First-principles data

- BaMnTcO6 in #149: r2SCAN+U antiferromagnetic ordering temperature 64 K, magnetic transition temperature (MFA) 153 K, paramagnetic Curie temperature θp 46 K, magnon band width 117 meV, highest magnon speed 1.4 km/s, minimum magnon velocity v_min 0.67 km/s